First-principles data

According to r2SCAN+rVV10 shifted to the HSE06 gap, tetragonal AgZn2InTe4 in No. 121 has a computed E_onset − E_g of 0.06 eV, a direct absorption edge (α = 10 μm⁻¹) of 2.52 eV, a 589 nm absorption coefficient due to k-conserving transitions of 4.8 per μm and an ideal solar cell efficiency for a 0.5 μm thick absorber with direct absorption only of 29.0 %.
At the r2SCAN+rVV10 shifted to the HSE06 gap level, tetragonal NaAlTe2 in No. 140 shows a computed E_onset − E_g of 0.97 eV, a direct absorption edge (α = 10 μm⁻¹) of 3.38 eV, a 589 nm absorption coefficient due to k-conserving transitions of 0.00 per μm and an ideal solar cell efficiency for a 0.5 μm thick absorber with direct absorption only of 3.6 %.
According to r2SCAN+rVV10 shifted to the HSE06 gap, orthorhombic Li5CeTe4 in No. 71 has a computed E_onset − E_g of 0.63 eV, a direct absorption edge (α = 10 μm⁻¹) of 3.35 eV, a 589 nm absorption coefficient due to k-conserving transitions of 0.00 per μm and an ideal solar cell efficiency for a 0.5 μm thick absorber with direct absorption only of 5.4 %.
According to r2SCAN shifted to the HSE06 gap, Ge in P42/mnm has a computed E_onset − E_g of 0.16 eV, a direct absorption edge (α = 10 μm⁻¹) of 2.04 eV, a 589 nm absorption coefficient due to k-conserving transitions of 21 per μm and an ideal solar cell efficiency for a 0.5 μm thick absorber with direct absorption only of 26.4 %.
At the r2SCAN shifted to the HSE06 gap level, RuAs4 in P-1 shows a computed E_onset − E_g of 0.32 eV, a direct absorption edge (α = 10 μm⁻¹) of 1.81 eV, a 589 nm absorption coefficient due to k-conserving transitions of 22 per μm and an ideal solar cell efficiency for a 0.5 μm thick absorber with direct absorption only of 23.5 %.
According to r2SCAN shifted to the HSE06 gap, tetragonal barium hafnium sulfide (BaHfS3) in No. 127 has a computed E_onset − E_g of 0.37 eV, a direct absorption edge (α = 10 μm⁻¹) of 2.46 eV, a 589 nm absorption coefficient due to k-conserving transitions of 2.1 per μm and an ideal solar cell efficiency for a 0.5 μm thick absorber with direct absorption only of 18.3 %.
According to r2SCAN+rVV10 shifted to the HSE06 gap, SiP in C2/m has a computed E_onset − E_g of 0.68 eV, a direct absorption edge (α = 10 μm⁻¹) of 3.22 eV, a 589 nm absorption coefficient due to k-conserving transitions of 0.46 per μm and an ideal solar cell efficiency for a 0.5 μm thick absorber with direct absorption only of 14.8 %.
At the r2SCAN+rVV10 shifted to the HSE06 gap level, ScSb3S6 in P21/m shows a computed E_onset − E_g of 0.49 eV, a direct absorption edge (α = 10 μm⁻¹) of 2.53 eV, a 589 nm absorption coefficient due to k-conserving transitions of 2.6 per μm and an ideal solar cell efficiency for a 0.5 μm thick absorber with direct absorption only of 23.2 %.
According to r2SCAN shifted to the HSE06 gap+SOC, Fr4PtS in P4/mmm has a computed E_onset − E_g of 0.46 eV, a direct absorption edge (α = 10 μm⁻¹) of 2.76 eV, a 589 nm absorption coefficient due to k-conserving transitions of 1.7 per μm and an ideal solar cell efficiency for a 0.5 μm thick absorber with direct absorption only of 18.5 %.
According to r2SCAN+rVV10 shifted to the HSE06 gap, tetragonal Rb2BaSnTe4 in No. 121 has a computed E_onset − E_g of 0.61 eV, a direct absorption edge (α = 10 μm⁻¹) of 2.56 eV, a 589 nm absorption coefficient due to k-conserving transitions of 0.13 per μm and an ideal solar cell efficiency for a 0.5 μm thick absorber with direct absorption only of 12.4 %.
At the r2SCAN shifted to the HSE06 gap level, Rb2Li2HfS4 in C2/m shows a computed E_onset − E_g of 0.08 eV, a direct absorption edge (α = 10 μm⁻¹) of 3.86 eV, a 589 nm absorption coefficient due to k-conserving transitions of 0.00 per μm and an ideal solar cell efficiency for a 0.5 μm thick absorber with direct absorption only of 11.2 %.
According to r2SCAN+rVV10 shifted to the HSE06 gap, rhombohedral Rb2K2ZnSb2 in No. 166 has a computed E_onset − E_g of 0.65 eV, a direct absorption edge (α = 10 μm⁻¹) of 2.47 eV, a 589 nm absorption coefficient due to k-conserving transitions of 1.2 per μm and an ideal solar cell efficiency for a 0.5 μm thick absorber with direct absorption only of 15.5 %.
At the r2SCAN+rVV10 shifted to the HSE06 gap level, rhombohedral CaGeBr in No. 166 shows a computed E_onset − E_g of 0.82 eV, a direct absorption edge (α = 10 μm⁻¹) of 1.96 eV, a 589 nm absorption coefficient due to k-conserving transitions of 13 per μm and an ideal solar cell efficiency for a 0.5 μm thick absorber with direct absorption only of 13.9 %.
At the r2SCAN shifted to the HSE06 gap level, trigonal LaPtAlO6 in No. 149 shows a computed E_onset − E_g of 0.00 eV, a direct absorption edge (α = 10 μm⁻¹) of 0.50 eV, a 589 nm absorption coefficient due to k-conserving transitions of 26 per μm and an ideal solar cell efficiency for a 0.5 μm thick absorber with direct absorption only of 11.4 %.
According to r2SCAN+U shifted to the HSE06 gap, tetragonal Ba3VO5 in No. 130 has a computed E_onset − E_g of 0.98 eV, a direct absorption edge (α = 10 μm⁻¹) of 5.78 eV, a 589 nm absorption coefficient due to k-conserving transitions of 0.00 per μm and an ideal solar cell efficiency for a 0.5 μm thick absorber with direct absorption only of 2.3 %.
At the r2SCAN+rVV10 shifted to the HSE06 gap level, triclinic Rb2NbS3 in No. 2 shows a computed E_onset − E_g of 0.20 eV, a direct absorption edge (α = 10 μm⁻¹) of 3.68 eV, a 589 nm absorption coefficient due to k-conserving transitions of 0.00 per μm and an ideal solar cell efficiency for a 0.5 μm thick absorber with direct absorption only of 15.1 %.
According to r2SCAN+rVV10 shifted to the HSE06 gap, monoclinic YScSe3 in No. 5 has a computed E_onset − E_g of 0.94 eV, a direct absorption edge (α = 10 μm⁻¹) of 2.73 eV, a 589 nm absorption coefficient due to k-conserving transitions of 0.00 per μm and an ideal solar cell efficiency for a 0.5 μm thick absorber with direct absorption only of 8.2 %.
At the r2SCAN shifted to the HSE06 gap level, rhombohedral Na3Sc3RuO8 in No. 166 shows a computed E_onset − E_g of 0.15 eV, a direct absorption edge (α = 10 μm⁻¹) of 3.46 eV, a 589 nm absorption coefficient due to k-conserving transitions of 0.00 per μm and an ideal solar cell efficiency for a 0.5 μm thick absorber with direct absorption only of 7.0 %.
At the r2SCAN+rVV10 shifted to the HSE06 gap level, monoclinic K2HgZn2Se4 in No. 12 shows a computed E_onset − E_g of 0.93 eV, a direct absorption edge (α = 10 μm⁻¹) of 3.21 eV, a 589 nm absorption coefficient due to k-conserving transitions of 0.28 per μm and an ideal solar cell efficiency for a 0.5 μm thick absorber with direct absorption only of 11.6 %.
At the r2SCAN+rVV10 shifted to the HSE06 gap level, K2IrBr4F2 in C2/m shows a computed E_onset − E_g of 0.49 eV, a direct absorption edge (α = 10 μm⁻¹) of 2.13 eV and an ideal solar cell efficiency for a 0.5 μm thick absorber with direct absorption only of 19.2 %.
According to r2SCAN+rVV10 shifted to the HSE06 gap, Sb(SH)S in Pnma has a computed E_onset − E_g of 0.38 eV, a direct absorption edge (α = 10 μm⁻¹) of 2.95 eV, a 589 nm absorption coefficient due to k-conserving transitions of 0.00 per μm and an ideal solar cell efficiency for a 0.5 μm thick absorber with direct absorption only of 6.4 %.
At the r2SCAN+rVV10 shifted to the HSE06 gap level, Na2AgAsSe4 in I-4 shows a computed E_onset − E_g of 0.01 eV, a direct absorption edge (α = 10 μm⁻¹) of 2.07 eV, a 589 nm absorption coefficient due to k-conserving transitions of 17 per μm and an ideal solar cell efficiency for a 0.5 μm thick absorber with direct absorption only of 32.1 %.
According to r2SCAN shifted to the HSE06 gap, Cu3TaTeS3 in R3m has a computed E_onset − E_g of 0.63 eV, a direct absorption edge (α = 10 μm⁻¹) of 3.17 eV, a 589 nm absorption coefficient due to k-conserving transitions of 0.00 per μm and an ideal solar cell efficiency for a 0.5 μm thick absorber with direct absorption only of 2.9 %.
At the r2SCAN shifted to the HSE06 gap level, rhombohedral Li7NpS6 in No. 146 shows a computed E_onset − E_g of 0.04 eV, a direct absorption edge (α = 10 μm⁻¹) of 2.63 eV, a 589 nm absorption coefficient due to k-conserving transitions of 3.7 per μm and an ideal solar cell efficiency for a 0.5 μm thick absorber with direct absorption only of 21.5 %.